Calculated properties

Q: What does HISS give for hexagonal MnPtGe (#194)?
A: The net magnetic moment is 4.27 μB per formula unit.

Q: What does r2SCAN meta-GGA give for ScTi4S5 (P-6m2) (remark: the magnetic order is undecided)?
A: The net magnetic moment is 0.00 μB per formula unit.

Q: What does r2SCAN meta-GGA give for orthorhombic Lu2NiGe6 (#38)?
A: The net magnetic moment is 0.00 μB per formula unit.

Q: What does r2SCAN meta-GGA give for cubic Y2RuPd (#225)?
A: The net magnetic moment is 0.00 μB per formula unit.

Q: What does r²SCAN+rVV10 give for orthorhombic Ba2AuN (#63)?
A: The net magnetic moment is 0.00 μB per formula unit.

Task: estimate the optB86b-vdW result for cubic AgCo4Sn (#216) (remark: another spin order may be lower).
Answer: net magnetic moment 5.80 μB per formula unit

Task: estimate the r2SCAN meta-GGA result for monoclinic tantalum oxide nitride (#12).
Answer: net magnetic moment 0.00 μB per formula unit

Task: estimate the PBE+U result for Ac2NiPdO6 (R-3).
Answer: net magnetic moment 0.00 μB per formula unit

Q: What does r2SCAN meta-GGA give for CaNiAsH (P4/nmm)?
A: The net magnetic moment is 0.00 μB per formula unit.

Q: What does r2SCAN meta-GGA give for monoclinic HfTaCrMn2SiH3 (#8)?
A: The net magnetic moment is 0.00 μB per formula unit.

Task: estimate the LAK result for rhombohedral TiWCo4 (#166) (remark: another spin order may be lower).
Answer: net magnetic moment 7.02 μB per formula unit

Q: What does rSCAN give for orthorhombic Fe6Co5Ni (#47) (remark: another spin order may be lower)?
A: The net magnetic moment is 27.32 μB per formula unit.

Task: estimate the rev-vdW-DF2 result for trigonal MnN2S2 (#164) (remark: another spin order may be lower).
Answer: net magnetic moment 2.86 μB per formula unit

Q: What does r²SCAN+U give for monoclinic Np(OH)2Cl (#11)?
A: The net magnetic moment is 0.00 μB per formula unit.

Q: What does r2SCAN meta-GGA give for NaSb3O8 (P-62m)?
A: The net magnetic moment is 0.00 μB per formula unit.

Q: What does HSE06 hybrid DFT give for Tl2Si2O5 (Pbcn)?
A: The net magnetic moment is 0.00 μB per formula unit.

Q: What does r2SCAN meta-GGA give for rhombohedral LaAg13Al12O26 (#148)?
A: The net magnetic moment is 0.00 μB per formula unit.

Task: estimate the r2SCAN meta-GGA result for Lu20Pa3HfZrAl15C32 (Cm).
Answer: net magnetic moment 0.00 μB per formula unit

Q: What does r²SCAN+U give for triclinic NaMn3(CO3)4 (#2) (remark: the magnetic order is undecided)?
A: The net magnetic moment is 4.0 μB per formula unit.

Q: What does r²SCAN+rVV10 give for monoclinic La4N2Se3 (#15)?
A: The net magnetic moment is 0.00 μB per formula unit.

Q: What does r2SCAN meta-GGA give for CdInGaGeN4 (P21)?
A: The net magnetic moment is 0.00 μB per formula unit.

Q: What does r²SCAN+rVV10 give for monoclinic thorium tritelluride (#11)?
A: The net magnetic moment is 0.00 μB per formula unit.

Task: estimate the PBEsol+SOC result for rhombohedral MgCrF6 (#148).
Answer: net magnetic moment 2.00 μB per formula unit

Q: What does DFT (PBEsol) give for Ca2GeSiN4 (I-4)?
A: The net magnetic moment is 0.00 μB per formula unit.